First-principles data

## BiSc2AlTe5 (space group Pm)
r²SCAN+rVV10 results
atomic volume: 31.3 Å3/atom

## Zr6AgBi2 (space group P-62m)
DFT-r2SCAN results
N(E_F) including spin-orbit coupling: 0.76 per eV per atom

## CaScSn6 (space group P4/mmm)
DFT-r2SCAN results
zz component of the Ca electric-field-gradient tensor in its principal axis system: 0.57 ×10²¹ V/m²
quadrupole asymmetry parameter for calcium: 0.00
Ca quadrupolar coupling constant C_Q (absolute value): 0.565 MHz
highest Ca NQR frequency: 0.121 MHz
zz component of the Sc electric-field-gradient tensor in its principal axis system: -0.69 ×10²¹ V/m²
quadrupole asymmetry parameter for scandium: 0.00

## Cs2LiIn3F12 (space group R-3m)
DFT-HSE06 results
calculated min. direct gap: 6.59 eV
calculated energy gap including spin-orbit interaction: 6.55 eV